## NaPaTiO₅ (C2/c)
HSE06 results
calculated bandgap energy: 5.4 eV

## KAg₂AlF₆ (R3̄)
HSE06 results
calculated bandgap energy: 4.6 eV

## Sc3UCo6Ge2 (P3m1), +3% biaxial strain in the (0001) plane
r²SCAN results
calculated bandgap energy: 0.0 eV

## In₂HfF₆ (P3̄m1)
HSE06 results
calculated bandgap energy: 1.6 eV

## SrAuP (I41md), (100) surface, 6.4 Å film
HSE06 results
calculated bandgap energy: 0.0 eV

## Hf₂ZnN (Cmcm)
r2SCAN+SOC results
calculated bandgap energy: 0.0 eV

## Ti₄CdC₂P (P6̄m2), on the lattice of Ti4InC2P
HISS results
calculated bandgap energy: 0.0 eV

## ZrTi₂Co (P4/mmm)
r²SCAN results
calculated bandgap energy: 0.0 eV

## Cs₂PbV₃F₁₂ (C2/m)
HSE06 results
calculated bandgap energy: 1.0 eV

## BaPtIn₃ (P4/nmm)
r²SCAN results
calculated bandgap energy: 0.0 eV

## HfZr₂S₂Se₄ (P3m1)
B3LYP results
calculated bandgap energy: 1.4 eV

## PtPd₂Cu (Cmcm)
PBEsol results
calculated bandgap energy: 0.0 eV

## Rb₆Ba₄Cu₁₂Se₁₃ (Im3̄)
HSE06 results
calculated bandgap energy: 1.8 eV

## Cd₄Nb₂O₉ (P3̄c1), start: r²SCAN
GW (G0W0 from r2SCAN) results
calculated bandgap energy: 4.0 eV

## CaMoO₃ (P1̄)
HSE06 results
calculated bandgap energy: 1.1 eV

## tribasic sodium phosphate (Na₃PO₄) (Pmn2₁)
HSE06 results
calculated bandgap energy: 5.8 eV